Calculated properties

r²SCAN with HSE06 band edges gives a fluorine self-interstitial (F(i)) in rhombohedral ZnTiF6 [R-3] a (0/+1) level relative to the valence band maximum of 1.43 eV, a (0/+1) level's depth below the conduction band minimum of 5.12 eV, a (−1/0) level relative to the valence band maximum of 2.37 eV and a (−1/0) level's depth below the conduction band minimum of 4.18 eV.

HSE06 gives an oxygen vacancy defect (Vac(O)) in hexagonal BaHfSi3O9 [P-6c2] (site 6k at 0.42 0.28 0.25) a (0/+2) level relative to the valence band maximum of 2.69 eV, a (0/+2) level's depth below the conduction band minimum of 3.79 eV, a (−1/0) level relative to the valence band maximum of 6.21 eV and a (−1/0) level's depth below the conduction band minimum of 0.27 eV.

HSE06 predicts that a bismuth vacancy defect (Vac(Bi)) in triclinic SrBi6O4(PO4)4 [P-1] (site 2i at 0.33 0.13 0.51) (remark: further charges may be stable) has a (+1/+2) level relative to the valence band maximum of 0.39 eV, a (+1/+2) level's depth below the conduction band minimum of 4.54 eV, a (−3/+1) level relative to the valence band maximum of 1.48 eV and a (−3/+1) level's depth below the conduction band minimum of 3.45 eV.

r²SCAN with HSE06 band edges gives interstitial hydrogen (H(i)) in cubic La2O3 (remark: further charges may be stable) a (−1/+1) level relative to the valence band maximum of 2.96 eV and a (−1/+1) level's depth below the conduction band minimum of 1.96 eV.

DD-RSH-CAM gives Li on Sr's site in SrMgGe [Pnma] a (−1/0) level relative to the valence band maximum of 0.00 eV and a (−1/0) level's depth below the conduction band minimum of 0.30 eV.

r²SCAN with HSE06 band edges predicts that silicon-site chromium (Cr(Si)) in alpha-quartz SiO2 [P3221] has a (−2/−1) level relative to the valence band maximum of 7.53 eV and a (−2/−1) level's depth below the conduction band minimum of 0.25 eV.

r2SCAN gives C on O's site next to Zr on In's site in bixbyite In2O3 [Ia-3] (remark: C_O–Zr_In(+2) has rearranged away from the named sites) a (0/+2) level relative to the valence band maximum of 1.65 eV.

r²SCAN with HSE06 band edges predicts that a selenium antisite on the sulfur site (Se(S)) in monoclinic Mg6SeS5 [C2/m] (site 4g at 0 0.33 0) has a (0/+1) level relative to the valence band maximum of 0.22 eV and a (0/+1) level's depth below the conduction band minimum of 3.32 eV.

r²SCAN+rVV10 with HSE06 band edges gives germanium-site aluminum (Al(Ge)) in tetragonal Ba2GeSb4S10 [P42/mbc] a (−1/0) level relative to the valence band maximum of 0.03 eV and a (−1/0) level's depth below the conduction band minimum of 1.83 eV.

HSE06 predicts that an oxygen self-interstitial (O(i)) in monoclinic MgTi2O2(PO4)2 [P21/c] has a (+1/+2) level relative to the valence band maximum of 1.12 eV, a (+1/+2) level's depth below the conduction band minimum of 3.95 eV, a (0/+1) level relative to the valence band maximum of 1.97 eV, a (0/+1) level's depth below the conduction band minimum of 3.10 eV, a (−2/0) level relative to the valence band maximum of 3.25 eV and a (−2/0) level's depth below the conduction band minimum of 1.81 eV.

r²SCAN with HSE06 band edges gives oxygen-site chlorine (Cl(O)) in 2H delafossite CuInO2 (remark: further charges may be stable) a (0/+1) level relative to the valence band maximum of 1.58 eV and a (0/+1) level's depth below the conduction band minimum of 0.10 eV.

r²SCAN with HSE06 band edges gives F on O's site in KNaNdTaO5 [P4/nmm] (site 8j at 0.02 0.02 0.67) (remark: further charges may be stable; 4f levels left out) a (0/+1) level relative to the valence band maximum of 4.38 eV and a (0/+1) level's depth below the conduction band minimum of 0.59 eV.

DD-RSH-CAM gives Li on Ca's site in Ca2SiSe4 [Pnma] (site 4c at 0.23 0.25 0.48) (remark: further charges may be stable) a (0/+1) level relative to the valence band maximum of 0.38 eV, a (0/+1) level's depth below the conduction band minimum of 3.83 eV, a (−1/0) level relative to the valence band maximum of 0.92 eV and a (−1/0) level's depth below the conduction band minimum of 3.29 eV.

r²SCAN with HSE06 band edges predicts that oxygen-site nitrogen (N(O)) in trirutile MgTa2O6 (site 4f at 0.31 0.31 0) (remark: further charges may be stable) has a (−1/0) level relative to the valence band maximum of 1.40 eV and a (−1/0) level's depth below the conduction band minimum of 3.00 eV.

r²SCAN+rVV10 with HSE06 band edges gives a copper vacancy defect (Vac(Cu)) in monoclinic Cu2HgSiTe3S [Cm] a (−1/0) level relative to the valence band maximum of 0.02 eV and a (−1/0) level's depth below the conduction band minimum of 0.77 eV.

r²SCAN with HSE06 band edges predicts that interstitial Co in ZrO2 [P42/nmc] (remark: further charges may be stable) has a (+2/+3) level relative to the valence band maximum of 2.58 eV, a (+2/+3) level's depth below the conduction band minimum of 3.12 eV, a (+1/+2) level relative to the valence band maximum of 3.08 eV and a (+1/+2) level's depth below the conduction band minimum of 2.62 eV.

HSE06 predicts that a thallium self-interstitial (Tl(i)) in monoclinic Rb3Tl2I5 [C2/m] has a (0/+1) level relative to the valence band maximum of 2.61 eV, a (0/+1) level's depth below the conduction band minimum of 1.19 eV and a (−1/0) level relative to the valence band maximum of 3.21 eV.

HSE06 predicts that a zinc antisite on the silver site (Zn(Ag)) in wurtzite-stannite Ag2ZnSiS4 has a (0/+1) level relative to the valence band maximum of 2.50 eV, a (0/+1) level's depth below the conduction band minimum of 0.04 eV, a (−1/0) level relative to the valence band maximum of 2.52 eV and a (−1/0) level's depth below the conduction band minimum of 0.02 eV.

r²SCAN+rVV10 with HSE06 band edges predicts that S vacancy in SbS2 [C2/m] (site 4i at 0.42 0 0.45) has a (−2/0) level relative to the valence band maximum of 1.16 eV and a (−2/0) level's depth below the conduction band minimum of 0.56 eV.

r2SCAN gives a chlorine–vacancy defect pair (Cl(Se)–Vac(Se)) in sphalerite ZnSe (remark: the host may rearrange around Cl_Se–v_Se(+1)) a (+1/+3) level relative to the valence band maximum of 0.53 eV.

DD-RSH-CAM predicts that boron-site beryllium (Be(B)) in alpha-quartz-type BAsO4 (remark: further charges may be stable) has a (−1/0) level relative to the valence band maximum of 2.93 eV and a (−1/0) level's depth below the conduction band minimum of 6.05 eV.

r²SCAN with HSE06 band edges gives a silicon self-interstitial (Si(i)) in orthorhombic SrCaSi [Pnma] a (+1/+2) level relative to the valence band maximum of 0.26 eV, a (+1/+2) level's depth below the conduction band minimum of 0.59 eV, a (0/+1) level relative to the valence band maximum of 0.69 eV, a (0/+1) level's depth below the conduction band minimum of 0.17 eV, a (−1/0) level relative to the valence band maximum of 0.78 eV and a (−1/0) level's depth below the conduction band minimum of 0.07 eV.

r²SCAN with HSE06 band edges gives a magnesium self-interstitial (Mg(i)) in orthorhombic ordered Mg0.25Cd0.75O [Pmmm] (remark: further charges may be stable) a (+1/+2) level relative to the valence band maximum of 1.27 eV, a (+1/+2) level's depth below the conduction band minimum of 0.01 eV and a (0/+1) level's depth below the conduction band minimum of 0.00 eV.

HSE06 predicts that a boron–gallium defect pair (B(Mg)–Ga(Mg)) in rock-salt MgO (remark: B_Mg–Ga_Mg(-2) has rearranged away from the named sites; B_Mg–Ga_Mg(-3) has rearranged away from the named sites; the host may rearrange around B_Mg–Ga_Mg(-3); some electrons of B_Mg–Ga_Mg(-3) may be the host's own) has a (−3/−2) level relative to the valence band maximum of 6.41 eV and a (−3/−2) level's depth below the conduction band minimum of 0.13 eV.